{"compound": "BaGeIrSn2", "space_group": "I4mm", "method": "r²SCAN", "hyperbolic window width [eV]": 0.00, "average interband contribution to Im(ε) in the 800–2500 nm range": 32}
{"compound": "hexagonal Si2W", "space_group": "P6_222", "method": "r2SCAN with spin–orbit coupling", "remark": "The undoped crystal's own electrons and holes change the coefficient by 10 μV/K or more up to 10¹⁹ per cm³ at 300 K, up to 10²⁰ at 600 K and up to 10²⁰ at 900 K, and the second set's often at heavier doping and lower temperature too. Those values, of which some even have their sign reversed, hang on the gap, and on giving electrons and holes the same relaxation time. HSE06 gives these bands a gap of 0.41 eV", "intrinsic a-axis conductivity per unit relaxation time (σ_a/τ) at T = 300 K [×10¹⁸ per Ω m s]": 0.36, "intrinsic a-axis conductivity per unit relaxation time (σ_a/τ) at T = 600 K [×10¹⁸ per Ω m s]": 2.5, "intrinsic a-axis conductivity per unit relaxation time (σ_a/τ) at T = 900 K [×10¹⁸ per Ω m s]": 6.5, "intrinsic σ/τ along c at 300 K [×10¹⁸ per Ω m s]": 0.45, "intrinsic σ/τ along c at 600 K [×10¹⁸ per Ω m s]": 3.1, "intrinsic σ/τ along c at 900 K [×10¹⁸ per Ω m s]": 8.4}
{"compound": "diamond (110)/cobalt distannide interface", "method": "r²SCAN", "specific interfacial energy [J/m2]": 3.86}
{"compound": "AlNb2O8V", "space_group": "Cm", "method": "r²SCAN", "remark": "doubtful", "conduction-band effective mass [m_e]": 5.00}